Calculated properties

At the r2SCAN+U shifted to the HSE06 gap level, Rb2UCl4F2 [C2/m] shows a threshold energy for direct absorption of 1 per micrometer of 5.29 eV, a computed energy difference ΔE (absorption onset minus band gap) of 1.73 eV, a threshold energy for direct absorption of 10 per micrometer of 6.14 eV, an absorption coefficient at 589 nm from direct transitions of 0.00 per μm and an ideal PCE at 0.5 μm absorber thickness (direct transitions only) of 0.0 %. According to r2SCAN shifted to the HSE06 gap, Nb2Sr3Li6O11 [Pmma] has a threshold energy for direct absorption of 1 per micrometer of 5.53 eV, a computed energy difference ΔE (absorption onset minus band gap) of 0.33 eV, a threshold energy for direct absorption of 10 per micrometer of 5.77 eV, an absorption coefficient at 589 nm from direct transitions of 0.00 per μm and an ideal PCE at 0.5 μm absorber thickness (direct transitions only) of 0.0 %. According to r2SCAN+rVV10 shifted to the HSE06 gap, C8H34Co4N4O18P6 [P-1] has a threshold energy for direct absorption of 1 per micrometer of 5.21 eV, a computed energy difference ΔE (absorption onset minus band gap) of 0.00 eV, a threshold energy for direct absorption of 10 per micrometer of 7.91 eV, an absorption coefficient at 589 nm from direct transitions of 0.00 per μm and an ideal PCE at 0.5 μm absorber thickness (direct transitions only) of 0.0 %. According to r2SCAN shifted to the HSE06 gap, LaAl4Cm3O12 [R32] has a threshold energy for direct absorption of 1 per micrometer of 5.91 eV, a computed energy difference ΔE (absorption onset minus band gap) of 0.16 eV, a threshold energy for direct absorption of 10 per micrometer of 6.03 eV, an absorption coefficient at 589 nm from direct transitions of 0.00 per μm and an ideal PCE at 0.5 μm absorber thickness (direct transitions only) of 0.0 %. At the r2SCAN shifted to the HSE06 gap level, LuKO2 [R-3m] shows a threshold energy for direct absorption of 1 per micrometer of 5.49 eV, a computed energy difference ΔE (absorption onset minus band gap) of 0.04 eV, a threshold energy for direct absorption of 10 per micrometer of 5.89 eV, an absorption coefficient at 589 nm from direct transitions of 0.00 per μm and an ideal PCE at 0.5 μm absorber thickness (direct transitions only) of 0.0 %. At the r2SCAN shifted to the HSE06 gap level, AlYGeO5 [C2/c] shows a threshold energy for direct absorption of 1 per micrometer of 5.55 eV, a computed energy difference ΔE (absorption onset minus band gap) of 0.26 eV, a threshold energy for direct absorption of 10 per micrometer of 6.52 eV, an absorption coefficient at 589 nm from direct transitions of 0.00 per μm and an ideal PCE at 0.5 μm absorber thickness (direct transitions only) of 0.0 %. According to r2SCAN+U shifted to the HSE06 gap, NiBa3Ge2O8 [P-3m1] has a threshold energy for direct absorption of 1 per micrometer of 5.29 eV, a computed energy difference ΔE (absorption onset minus band gap) of 0.11 eV, a threshold energy for direct absorption of 10 per micrometer of 5.76 eV, an absorption coefficient at 589 nm from direct transitions of 0.00 per μm and an ideal PCE at 0.5 μm absorber thickness (direct transitions only) of 0.0 %. At the r2SCAN+rVV10 shifted to the HSE06 gap level, MnMg4Te5 [I-4] shows a threshold energy for direct absorption of 1 per micrometer of 3.44 eV, a computed energy difference ΔE (absorption onset minus band gap) of 0.16 eV, a threshold energy for direct absorption of 10 per micrometer of 4.12 eV, an absorption coefficient at 589 nm from direct transitions of 0.00 per μm and an ideal PCE at 0.5 μm absorber thickness (direct transitions only) of 1.7 %. According to r2SCAN+rVV10 shifted to the HSE06 gap, C13H8F2O [C2/c] has a threshold energy for direct absorption of 1 per micrometer of 4.15 eV, a computed energy difference ΔE (absorption onset minus band gap) of 0.10 eV, a threshold energy for direct absorption of 10 per micrometer of 4.63 eV, an absorption coefficient at 589 nm from direct transitions of 0.00 per μm and an ideal PCE at 0.5 μm absorber thickness (direct transitions only) of 0.0 %. At the r2SCAN+U shifted to the HSE06 gap level, CrCsF4 [P-62m] shows a threshold energy for direct absorption of 1 per micrometer of 6.27 eV, a computed energy difference ΔE (absorption onset minus band gap) of 1.19 eV, a threshold energy for direct absorption of 10 per micrometer of 6.89 eV, an absorption coefficient at 589 nm from direct transitions of 0.00 per μm and an ideal PCE at 0.5 μm absorber thickness (direct transitions only) of 0.0 %. According to r2SCAN+rVV10 shifted to the HSE06 gap, CuC8H16S4I [I4] has a threshold energy for direct absorption of 1 per micrometer of 4.04 eV, a computed energy difference ΔE (absorption onset minus band gap) of 0.13 eV, a threshold energy for direct absorption of 10 per micrometer of 5.41 eV, an absorption coefficient at 589 nm from direct transitions of 0.00 per μm and an ideal PCE at 0.5 μm absorber thickness (direct transitions only) of 0.0 %. At the r2SCAN+rVV10 shifted to the HSE06 gap level, C11H11NO4 [P21] shows a threshold energy for direct absorption of 1 per micrometer of 5.40 eV, a computed energy difference ΔE (absorption onset minus band gap) of 0.05 eV, a threshold energy for direct absorption of 10 per micrometer of 5.44 eV, an absorption coefficient at 589 nm from direct transitions of 0.00 per μm and an ideal PCE at 0.5 μm absorber thickness (direct transitions only) of 0.0 %. At the r2SCAN shifted to the HSE06 gap level, CeBaK2O4 [P2/m] shows a threshold energy for direct absorption of 1 per micrometer of 4.28 eV, a computed energy difference ΔE (absorption onset minus band gap) of 0.33 eV, a threshold energy for direct absorption of 10 per micrometer of 4.63 eV, an absorption coefficient at 589 nm from direct transitions of 0.00 per μm and an ideal PCE at 0.5 μm absorber thickness (direct transitions only) of 0.0 %. According to r2SCAN+U shifted to the HSE06 gap, Li4MnSiO6 [C2] has a threshold energy for direct absorption of 1 per micrometer of 4.42 eV, a computed energy difference ΔE (absorption onset minus band gap) of 0.05 eV, a threshold energy for direct absorption of 10 per micrometer of 4.50 eV, an absorption coefficient at 589 nm from direct transitions of 0.00 per μm and an ideal PCE at 0.5 μm absorber thickness (direct transitions only) of 0.0 %. According to r2SCAN+rVV10 shifted to the HSE06 gap, KH2SeI [Pmma] has a threshold energy for direct absorption of 1 per micrometer of 4.73 eV, a computed energy difference ΔE (absorption onset minus band gap) of 0.08 eV, a threshold energy for direct absorption of 10 per micrometer of 5.34 eV, an absorption coefficient at 589 nm from direct transitions of 0.00 per μm and an ideal PCE at 0.5 μm absorber thickness (direct transitions only) of 0.0 %. According to r2SCAN shifted to the HSE06 gap, PaSr2K3O6 [C2/m] has a threshold energy for direct absorption of 1 per micrometer of 5.44 eV, a computed energy difference ΔE (absorption onset minus band gap) of 0.04 eV, a threshold energy for direct absorption of 10 per micrometer of 6.25 eV, an absorption coefficient at 589 nm from direct transitions of 0.00 per μm and an ideal PCE at 0.5 μm absorber thickness (direct transitions only) of 0.0 %. At the r2SCAN shifted to the HSE06 gap with spin–orbit coupling level, YPbKBr6 [P-31c] shows a threshold energy for direct absorption of 1 per micrometer of 4.25 eV, a computed energy difference ΔE (absorption onset minus band gap) of 0.13 eV, a threshold energy for direct absorption of 10 per micrometer of 4.25 eV, an absorption coefficient at 589 nm from direct transitions of 0.00 per μm and an ideal PCE at 0.5 μm absorber thickness (direct transitions only) of 0.0 %. At the r2SCAN+U shifted to the HSE06 gap level, MnBaF4 [I4/mcm] shows a threshold energy for direct absorption of 1 per micrometer of 6.24 eV, a computed energy difference ΔE (absorption onset minus band gap) of 1.49 eV, a threshold energy for direct absorption of 10 per micrometer of 8.34 eV, an absorption coefficient at 589 nm from direct transitions of 0.00 per μm and an ideal PCE at 0.5 μm absorber thickness (direct transitions only) of 0.0 %. At the r2SCAN shifted to the HSE06 gap level, Mg2GaNbN4 [Pmn21] shows a threshold energy for direct absorption of 1 per micrometer of 4.55 eV, a computed energy difference ΔE (absorption onset minus band gap) of 0.39 eV, a threshold energy for direct absorption of 10 per micrometer of 4.90 eV, an absorption coefficient at 589 nm from direct transitions of 0.00 per μm and an ideal PCE at 0.5 μm absorber thickness (direct transitions only) of 0.0 %. At the r2SCAN+rVV10 shifted to the HSE06 gap level, C13H17ClN4O [P-1] shows a threshold energy for direct absorption of 1 per micrometer of 3.55 eV, a computed energy difference ΔE (absorption onset minus band gap) of 0.02 eV, a threshold energy for direct absorption of 10 per micrometer of 3.58 eV, an absorption coefficient at 589 nm from direct transitions of 0.00 per μm and an ideal PCE at 0.5 μm absorber thickness (direct transitions only) of 0.9 %. At the r2SCAN+rVV10 shifted to the HSE06 gap level, MnMg2Se3 [Imm2] shows a threshold energy for direct absorption of 1 per micrometer of 3.46 eV, a computed energy difference ΔE (absorption onset minus band gap) of 0.07 eV, a threshold energy for direct absorption of 10 per micrometer of 3.87 eV, an absorption coefficient at 589 nm from direct transitions of 0.00 per μm and an ideal PCE at 0.5 μm absorber thickness (direct transitions only) of 1.5 %. At the r2SCAN shifted to the HSE06 gap level, Na2UW2O10 [P-1] shows a threshold energy for direct absorption of 1 per micrometer of 4.32 eV, a computed energy difference ΔE (absorption onset minus band gap) of 0.21 eV, a threshold energy for direct absorption of 10 per micrometer of 4.79 eV, an absorption coefficient at 589 nm from direct transitions of 0.00 per μm and an ideal PCE at 0.5 μm absorber thickness (direct transitions only) of 0.0 %. According to r2SCAN+rVV10 shifted to the HSE06 gap, C12H22Br2MgN10O6 [P-1] has a threshold energy for direct absorption of 1 per micrometer of 3.88 eV, a computed energy difference ΔE (absorption onset minus band gap) of 0.02 eV, a threshold energy for direct absorption of 10 per micrometer of 4.14 eV, an absorption coefficient at 589 nm from direct transitions of 0.00 per μm and an ideal PCE at 0.5 μm absorber thickness (direct transitions only) of 0.1 %. At the r2SCAN shifted to the HSE06 gap level, V3Mg2Cu2KO12 [C2/c] shows a threshold energy for direct absorption of 1 per micrometer of 3.61 eV, a computed energy difference ΔE (absorption onset minus band gap) of 0.14 eV, a threshold energy for direct absorption of 10 per micrometer of 3.67 eV, an absorption coefficient at 589 nm from direct transitions of 0.00 per μm and an ideal PCE at 0.5 μm absorber thickness (direct transitions only) of 0.7 %. According to r2SCAN+rVV10 shifted to the HSE06 gap, PbBrCl [R-3m] has a threshold energy for direct absorption of 1 per micrometer of 3.90 eV, a computed energy difference ΔE (absorption onset minus band gap) of 0.41 eV, a threshold energy for direct absorption of 10 per micrometer of 4.60 eV, an absorption coefficient at 589 nm from direct transitions of 0.00 per μm and an ideal PCE at 0.5 μm absorber thickness (direct transitions only) of 0.3 %. According to r2SCAN shifted to the HSE06 gap with spin–orbit coupling, CaTlNaCl4 [Imma] has a threshold energy for direct absorption of 1 per micrometer of 4.99 eV, a computed energy difference ΔE (absorption onset minus band gap) of 0.16 eV, a threshold energy for direct absorption of 10 per micrometer of 5.00 eV, an absorption coefficient at 589 nm from direct transitions of 0.00 per μm and an ideal PCE at 0.5 μm absorber thickness (direct transitions only) of 0.0 %. At the r2SCAN shifted to the HSE06 gap level, Sr2AgF8 [Immm] shows a threshold energy for direct absorption of 1 per micrometer of 2.90 eV, a computed energy difference ΔE (absorption onset minus band gap) of 0.06 eV, a threshold energy for direct absorption of 10 per micrometer of 2.90 eV, an absorption coefficient at 589 nm from direct transitions of 0.00 per μm and an ideal PCE at 0.5 μm absorber thickness (direct transitions only) of 5.8 %. At the r2SCAN+U shifted to the HSE06 gap level, RbCaUCl6 [P-31c] shows a threshold energy for direct absorption of 1 per micrometer of 3.37 eV, a computed energy difference ΔE (absorption onset minus band gap) of 0.00 eV, a threshold energy for direct absorption of 10 per micrometer of 3.71 eV, an absorption coefficient at 589 nm from direct transitions of 0.00 per μm and an ideal PCE at 0.5 μm absorber thickness (direct transitions only) of 1.5 %. At the r2SCAN shifted to the HSE06 gap level, Pr2Ge2O7 [P1] (remark: 4f levels left out) shows a threshold energy for direct absorption of 1 per micrometer of 5.72 eV, a computed energy difference ΔE (absorption onset minus band gap) of 0.19 eV, a threshold energy for direct absorption of 10 per micrometer of 6.57 eV, an absorption coefficient at 589 nm from direct transitions of 0.00 per μm and an ideal PCE at 0.5 μm absorber thickness (direct transitions only) of 0.0 %. At the r2SCAN shifted to the HSE06 gap level, Nb2Cu3O8 [P-1] shows a threshold energy for direct absorption of 1 per micrometer of 3.45 eV, a computed energy difference ΔE (absorption onset minus band gap) of 0.19 eV, a threshold energy for direct absorption of 10 per micrometer of 3.78 eV, an absorption coefficient at 589 nm from direct transitions of 0.00 per μm and an ideal PCE at 0.5 μm absorber thickness (direct transitions only) of 1.5 %. According to r2SCAN shifted to the HSE06 gap, ordered Sn0.5Si3.5N5 [Pc] has a threshold energy for direct absorption of 1 per micrometer of 4.20 eV, a computed energy difference ΔE (absorption onset minus band gap) of 0.45 eV, a threshold energy for direct absorption of 10 per micrometer of 4.61 eV, an absorption coefficient at 589 nm from direct transitions of 0.00 per μm and an ideal PCE at 0.5 μm absorber thickness (direct transitions only) of 0.0 %. According to r2SCAN shifted to the HSE06 gap, CsSb2F7 [C2/c] has a threshold energy for direct absorption of 1 per micrometer of 5.92 eV, a computed energy difference ΔE (absorption onset minus band gap) of 0.17 eV, a threshold energy for direct absorption of 10 per micrometer of 5.94 eV, an absorption coefficient at 589 nm from direct transitions of 0.00 per μm and an ideal PCE at 0.5 μm absorber thickness (direct transitions only) of 0.0 %.